Simulation summary

Dy1 P2 Ru2 in I4/mmm; r2SCAN meta-GGA; intraband plasma frequency 4.35 eV; square root of the mean-square Fermi velocity 5.50 ×10⁵ m/s; λ × ρ0 15.8 ×10⁻¹⁶ Ω m²; lowest free-carrier plasma energy 3.76 eV; maximum plasma frequency 5.35 eV; ρλ along the most favorable axis 11.4 ×10⁻¹⁶ Ω m²
cubic antiperovskite Ca₃NBi, pressure: 1 GPa; PET-OMAD-S (machine-learned potential); isotropic average of the lattice thermal conductivity tensor at 300 K 4.495 W/m·K; κl,avg (300 K, no isotope scattering) 4.549 W/m·K